compound  symmetry  case  functional  remark  result
AuO  C2/m  -  r²SCAN+rVV10  -  ΔEf -0.1 eV atom⁻¹
RuRh3  Pm-3m  -  DFT (r2SCAN)  -  lattice constant a 3.794 Å; crystal density 12.46 g cm⁻³; average nearest-neighbor distance 2.683 Å; minimum interatomic distance 2.683 Å
Sn2Se3 (tin sesquiselenide)  P-3m1  -  DFT (r2SCAN)  -  ρ (I ∥ a) at 300 K 100 uOhm cm; electrical resistivity along the c axis at 300 K 180 uOhm cm
MoSeS (molybdenum sulfoselenide)  P-3m1  temperature: 600 K  r²SCAN+rVV10  -  κL along a in a single 100 nm grain 19 W/(m·K); lattice contribution to the thermal conductivity along b within one grain of size 100 nm 19 W/(m·K); c-axis lattice thermal conductivity of a single 100 nm grain 0.47 W/(m·K)
NiAg8  I4/mmm  +4.5% shear strain between [001] and [100]  DFT (r2SCAN)  -  electronic density of states near the Fermi level (within about 0.2 eV) 0.317 states/eV per atom; total energy per atom referenced to zero strain 5.761 meV per atom; shear component of the stress tensor 2.401 GPa
Ni2IrZn  Cm  193Ir Mössbauer resonance  DFT (r2SCAN)  -  Ir Mössbauer shift δ (w.r.t. Ir metal) 0.62 mm/s
Sr6TiO8  Fm-3m  titanium interstitial, defect formation energy minimized over growth conditions  r²SCAN with HSE06 band edges  further charges may be stable  energy of defect formation with the Fermi level at the gap centre -3.43 eV
Mn2S3 (dimanganese trisulfide)  R-3c  -  MACE-MPA-0 (machine-learned potential)  -  cell volume per atom 16 Å³ per atom
HfN (hafnium mononitride)  P63/mmc  -  DFT (r2SCAN)  -  elastic tensor component C11 552 GPa; elastic tensor component C12 154 GPa; elastic tensor component C13 127 GPa; elastic tensor component C33 580 GPa; elastic tensor component C44 128 GPa
LuPdCuSn  F-43m  -  HSE12s  -  electronic density of states near the Fermi level (within about 0.2 eV) 0.236 states/eV per atom; average vF 7.837 10⁵ m/s; Hill shear modulus 32.70 GPa; Hill Young's modulus EH 89.04 GPa; single-crystal elastic constant C11 129.4 GPa; single-crystal elastic constant C12 96.14 GPa
CdC4N2H4Cl2  C2/m  bromine-for-chlorine substitution, equilibrated with the crystal's decomposition phases  r²SCAN+rVV10 with HSE06 band edges  further charges may be stable  energy of defect formation with the Fermi level at the gap centre 0.02 eV
CdPbAs2  P-4m2  -  LAK  -  electronic density of states near the Fermi level (within about 0.2 eV) 0.123 states/eV per atom
Y2Co3Si5(110) slab  Ibam  half a plane of Y termination above Si  DFT (r2SCAN)  -  vacuum work function 3.8 eV
CsLiNpBr5  P-1  -  r²SCAN+rVV10  -  energy above the hull (EAH) 43 meV per atom; cohesive energy (E_coh) 3.74 eV atom⁻¹; crystal density 4.71 g cm⁻³; formation energy E_f calculated with spin–orbit coupling (SOC) -1.870 eV atom⁻¹
Hf13S24(100) slab  P-1  3 S termination above 3 Hf, 3 S, 3 S and 3 Hf  DFT (r2SCAN)  -  vacuum work function 4.7 eV
Mo3Pd  Pm-3n  -  DFT (r2SCAN)  -  bulk modulus B0 262 GPa